Simulation summary

compound  functional  remark  result
P63/mmc Al5C3N(0001) covered by Fm-3m YSe(100)  r²SCAN+rVV10  this method failed a lab check: work of separation  work of separation 0.675 J/m²
R3m GeTe(11-20) covered by Fm-3m CaO(100)  r²SCAN+rVV10  -  work of separation 0.49 J/m²; shortest distance across 1.84 Å; interface dipole -1.64 eV
I41/a NbO2(101) covered by Fm-3m Al(100), lattice match 2  r²SCAN+rVV10  this method failed a lab check: work of separation  work of separation 1.36 J/m²
F-43m AlSb(110) on P63mc BeO(11-20)  r²SCAN+rVV10  -  work of separation 0.12 J/m²; shortest distance across 2.07 Å; interface dipole 0.79 eV